## Ti2CuAu [P4mm]
DFT-r2SCAN results
electronic DOS at the Fermi energy: 0.52 per eV per atom

## Cd$_5$Hg$_3$S$_8$ [P3m1], -1% biaxial strain in the (0001) plane
DFT-PBEsol results
lowest ω$_{opt}$(Γ) (< 0 if imaginary): 15.94 1/cm

## ErFeIr (211) [Imma]
DFT-r2SCAN results
surface energy γ: 1.96 J/m²

## CuAlSnS$_4$ [Imma]
DFT-HSE06 results
ε$_{inf}$: 7.05
refractive index (RI): 2.66
birefringence Δn: 0.012
R (below E$_g$): 0.205
clamped-ion polarisability: 21.2 Å³ per formula unit

## Cs$_2$Sc$_2$PaSe$_6$ [C2/m]
r2SCAN+rVV10 results
dE_g/dP: -79.5 meV/GPa
theoretical V(dE_g/dV): 2.73 eV
theoretical V(∂E$_g$^dir/∂V): 2.50 eV
normalized volume derivative of the magnetic moment, (V/M)(dM/dV): 0.18
inverse volume compressibility: 34.3 GPa

## brookite (TiO$_2$)
DFT-r2SCAN results
remark: without LO-TO splitting
top zone-centre optical mode: 861 1/cm
measured: TiO2 (rutile, P42/mnm): highest zone-centre phonon = 826 cm⁻¹ (B2g, highest Raman-active mode)

## Ba$_2$SrAs$_2$ [P$\bar{3}$m1], +0.75% biaxial strain in the (0001) plane
DFT-HSE06 results
lowest ω$_{opt}$(Γ) (< 0 if imaginary): 71.24 1/cm

## ZrIr (001) [Cmcm], 6.5 Å film
DFT-r2SCAN results
near-Fermi-level density of states (DOS, window half-width ≈ 0.2 eV): 0.588 states/eV per atom